tetragonal Ag2 Be1 Ge1 S4 in I-4, for T = 300 K
functional: r²SCAN
median free path (heat carriers): 13 nm
median speed (heat carriers): 1.6 km/s
median lifetime (heat carriers): 7.8 ps

tetragonal Bi2 Br1 O4 Yb1 in P4/mmm, for T = 300 K
functional: r²SCAN
median free path (heat carriers): 32 nm
median speed (heat carriers): 2.1 km/s
median lifetime (heat carriers): 16 ps

orthorhombic Mo1 N4 Zn3 in Pmn21, for T = 300 K
functional: r²SCAN
median free path (heat carriers): 220 nm
median speed (heat carriers): 3.0 km/s
median lifetime (heat carriers): 55 ps

tetragonal AGS, for T = 300 K
functional: r²SCAN
median free path (heat carriers): 14 nm
median speed (heat carriers): 1.6 km/s
median lifetime (heat carriers): 8.4 ps

FeSe2 in Pa-3, at 600 K
functional: r²SCAN
median free path (heat carriers): 16 nm
median speed (heat carriers): 3.0 km/s
median lifetime (heat carriers): 5.9 ps

orthorhombic Al1 In1 O3 in Pnma, for T = 300 K
functional: r²SCAN
median free path (heat carriers): 61 nm
median speed (heat carriers): 3.7 km/s
median lifetime (heat carriers): 12 ps

trigonal Ba5 O15 Ta4 in P-3m1, for T = 300 K
functional: r²SCAN
median free path (heat carriers): 13 nm
median speed (heat carriers): 2.4 km/s
median lifetime (heat carriers): 6.4 ps

hexagonal calcia in P63/mmc, for T = 600 K
functional: r²SCAN
median free path (heat carriers): 31 nm
median speed (heat carriers): 4.3 km/s
median lifetime (heat carriers): 6.7 ps

Ag2ZnSiS4 in Pmn21, at 300 K
functional: r²SCAN
median free path (heat carriers): 29 nm
median speed (heat carriers): 1.8 km/s
median lifetime (heat carriers): 14 ps

orthorhombic Cu1 O4 Sn1 Zn1 in Imma, for T = 600 K
functional: r²SCAN
median free path (heat carriers): 55 nm
median speed (heat carriers): 3.0 km/s
median lifetime (heat carriers): 13 ps

α-zinc metaphosphate in C2/c, for T = 600 K
functional: r²SCAN
median free path (heat carriers): 2.3 nm
median speed (heat carriers): 3.2 km/s
median lifetime (heat carriers): 0.70 ps

tetragonal Ge1 N4 Si1 Zn2 in I-4, for T = 300 K
functional: r²SCAN
median free path (heat carriers): 410 nm
median speed (heat carriers): 4.5 km/s
median lifetime (heat carriers): 85 ps